DFT results

Crystal; Symmetry; Case; Functional; Remark; Result
TbAl2Ge2; #164; -; r2SCAN; -; "Drude plasma frequency 4.8 eV; rms electron speed at E_F 0.80 ×10⁶ m/s; D(E_F) including both spins 0.28 per eV per atom; electron–phonon coupling constant λ 0.32; transport electron-phonon coupling constant 0.36; phonon energy ħω where cumulative λ_tr(ω) reaches λ_tr/2 14 meV"
Th2S5; #60; substitutional N on the S site, on the 8d position, fractional coordinates 0.1, 0.4, 0.15; r²SCAN with HSE06 band edges; further charges may be stable; "ZPL of the conduction-band-to-defect transition (initial charge state 0) 2.06 eV; lattice reorganization energy λ (e⁻ capture, initial q = 0) 0.67 eV; average phonon energy ⟨ħω⟩ for electron trapping at a defect of charge 0 42 meV; classical electron capture barrier for charge state 0 0.71 eV; luminescence peak if a centre of charge 0 captures an electron radiatively 1.39 eV; luminescence band width at room temperature for capture of an electron by the defect with charge 0 0.48 eV"
Na2HfTe3; C2/m; -; r²SCAN+rVV10; -; "distance between the nearest hafnium and tellurium atoms 2.89 Å; distance between the nearest sodium and tellurium atoms 3.07 Å"
Ga4TeSe3; Pmn21; S substituting for Te, 1 in 4; optPBE-vdW; -; "calculated largest energy gap near the Fermi level 0.617 eV; calculated HOMO-LUMO gap 0.617 eV"
K4AgPO4; P21/m; -; r2SCAN; -; magnetic moment per atom 0.0 μB per atom
tetragonal PbTiO3; P4mm; +2.25% shear strain between [110] and [001]; HSE06; -; calculated bandgap energy 3.2 eV
BaAgAuSe2; #67; mobile holes (h⁺); HSE06+SOC; -; "300 K Seebeck coefficient when doped to 1e+18 carriers per cubic centimeter 381 μV K⁻¹; 300 K Seebeck coefficient when doped to 1e+19 carriers per cubic centimeter 192 μV K⁻¹; 300 K Seebeck coefficient when doped to 1e+20 carriers per cubic centimeter 58 μV K⁻¹"
LaScGa2; #123; -; r2SCAN; metallic, and in good metals electrons carry most of the heat; "bulk modulus divided by modulus of rigidity 1.90; longitudinal elastic wave velocity (v_l) 4.42 km/s; transverse elastic wave velocity v_t 2.46 km/s; mean sound velocity v_m 2.74 km/s; Debye characteristic temperature 289 K; κ_ph,min 0.65 W/(m·K)"
ZnRh2O4; Fd-3m; (100) surface; r2SCAN; may be polar; surface formation energy 1.9 J/m2
HoTi2Ga4(100) surface; #139; terminated by 2 Ga over HoTi2; r2SCAN; -; isotropic surface stress f (tensile positive) 2.5 N/m
Sr2SiO4; #70; T/K = 300; r2SCAN; -; "κ_ph 4.5 W/(m·K); lattice thermal conductivity without isotope scattering 4.5 W/(m·K); κ_L at 100 nm grain size 3.4 W/(m·K); lattice thermal diffusivity 2.2 mm²/s; C_V 2.05 MJ/(m³ K); heat-capacity-weighted anharmonic linewidth (% of frequency) 2.4"
Sr4SiP4; P-43n; -; r²SCAN+rVV10; -; formation energy from the elements -1.2 eV per atom